Simulation summary

Within DFT (r2SCAN), Ba6Pd2PtAu in R3 is found to have a volume of the unit cell (hexagonal axes) of 1224 Å³ and a number of formula units Z of 3. Hg2SeTe in P3m1 was studied in DFT (LDA), where its unit cell volume equals 123.6 Å³ and its number of formula units Z equals 1. tetragonal Al5Ir4Mo in P4/mmm was studied in HSEsol, where its unit-cell volume equals 133.9 Å³ and its number of formula units Z equals 1. rhombohedral Al3InAs2Sb2 in R3m was studied in hybrid DFT (HSE06), where its unit cell volume (hexagonal axes, 24 atoms) equals 659.3 Å³. Within PET-OMat-S (machine-learned potential), MnNiGe in Pnma is found to have a unit cell volume of 156.6 Å³ and a number of formula units Z of 4. tetragonal ScNaSi in P4/nmm was studied in DFT (r2SCAN), where its unit cell volume (6 atoms) equals 156.8 Å³ and its volume per atom equals 26.14 Å³. Within DFT (r2SCAN), ZnMn2O3 in Imm2 is found to have a volume of the conventional unit cell of 149.9 Å³, a number of atoms in the cell of 12 and a volume per atom of 12.49 Å³. tetragonal PtRh4Fe in P4/mmm was studied in DFT (r2SCAN), where its unit cell volume equals 82.68 Å³, its number of atoms in the cell equals 6 and its volume per atom equals 13.78 Å³. Within r2SCAN+rVV10, 1T-PtS2 is found to have a unit cell volume of 56.04 Å³ and a number of formula units Z of 1. B2 InRh was studied in r2SCAN+rVV10, where its unit cell volume equals 32.50 Å³, its number of atoms in the cell equals 2 and its volume per atom equals 16.25 Å³. distorted rutile MoO2 was studied in rVV10, where its cell volume V (Z = 4) equals 136.6 Å³. Within MS1, trigonal Mo6Ta2Ti in P-31m is found to have a conventional cell volume of 143.8 Å³ and a number of formula units Z of 1. Within DFT (r2SCAN), tetragonal VLaO4 in I41/amd is found to have a unit cell volume (24 atoms) of 364.8 Å³. orthorhombic GaPtCs in Cmme was studied in r2SCAN+rVV10, where its unit-cell volume equals 503.2 Å³ and its number of atoms in the cell equals 12. Within r2SCAN+U, tetragonal Ni2AgKF6 in P4/mmm is found to have a unit cell volume of 125.8 Å³, a number of atoms in the cell of 10 and a volume per atom of 12.58 Å³. Within hybrid DFT (HSE06), rhombohedral BiNdO3 in R3c is found to have a unit-cell volume (hexagonal axes, Z = 6) of 529.5 Å³. Within r2SCAN+U, rhombohedral MnAg3F8 in R-3 is found to have a unit cell volume (hexagonal axes, Z = 3) of 484.6 Å³. Within DFT (PBEsol), orthorhombic InNb3C in Cmcm is found to have a unit-cell volume of 318.2 Å³ and a number of atoms in the cell of 20. Within DFT (r2SCAN), orthorhombic Hf4C3Se in Cmmm is found to have a cell volume V of 226.4 Å³, a number of atoms in the cell of 16 and a volume per atom of 14.15 Å³. cubic AuBiCs2F6 in Fm-3m was studied in r2SCAN+rVV10, where its volume of the unit cell (Z = 4) equals 821.2 Å³. orthorhombic In5Ru6P in Immm was studied in hybrid DFT (HSE06), where its volume of the unit cell (24 atoms) equals 373.2 Å³. Within r2SCAN+rVV10, tetragonal CdP2 in I4122 is found to have a volume of the conventional unit cell of 264.0 Å³ and a number of formula units Z of 4. Within r2SCAN+D3(BJ), monoclinic HfSeTe in Pm is found to have a conventional cell volume (12 atoms) of 341.0 Å³ and a volume per atom of 28.42 Å³. Within PBE+U, tetragonal Mn3La2Li2O10 in I4/mmm is found to have a volume of the conventional unit cell of 379.8 Å³ and a number of atoms in the cell of 34.